Simulation summary

formula  space group  method  result
NaPbFe2O6  P312, no. 149  r2SCAN  unit cell volume 140.1 Å³; number of atoms in the cell 10; volume per atom 14.01 Å³
AuIn2AsTe2  I-4m2  r2SCAN  volume of the unit cell 380.7 Å³; number of formula units Z 2
ZnSe  P6_3mc, no. 186  Stillinger-Weber (force field)  unit cell volume 455.5 Å³; number of atoms in the cell 20; volume per atom 22.77 Å³
MgCdSe2  Pmn21  PET-OMat-S (machine-learned potential)  unit-cell volume 227.0 Å³; number of formula units Z 2
BaSr3Cd4Bi4S2  Amm2, no. 38  PET-OMAD-S (machine-learned potential)  unit cell volume 869.2 Å³; number of formula units Z 2
LiInSnF6  P-31c, no. 163  r2SCAN  cell volume V (18 atoms) 257.6 Å³
Cd3HgS3Se  Amm2, no. 38  PBEsol  volume of the unit cell (16 atoms) 410.9 Å³
Ba3FeOsO7  I4mm, no. 107  r2SCAN+U  volume of the unit cell (Z = 2) 351.8 Å³
BiInWSe5  P1  r2SCAN+rVV10  unit cell volume 1024 Å³; number of atoms in the cell 40; volume per atom 25.59 Å³
AuZn2Bi  P2_1/m, no. 11  r2SCAN+rVV10  unit-cell volume 1641 Å³; number of atoms in the cell 80; volume per atom 20.51 Å³
SbTaO4  Pc, no. 7  PBEsol  unit cell volume (12 atoms) 157.6 Å³; volume per atom 13.13 Å³
MgIrZn2  P4/mmm, no. 123  r2SCAN  cell volume (Z = 1) 57.61 Å³; volume per atom 14.40 Å³